Simulation summary

Pb4CdSTe4 [#166], under 8 GPa by SG4 => average volume per atom 27 Å^3/atom
HfSnS3Se [#6] by HSE06+D3(BJ) => average volume per atom 22 Å^3/atom
Cu4In3Bi [#25] by PET-MAD-S 1.6 (machine-learned potential) => average volume per atom 19 Å^3/atom
HfSe2.667S0.333 [#11], random substitutional alloy by r2SCAN+rVV10 => average volume per atom 23 Å^3/atom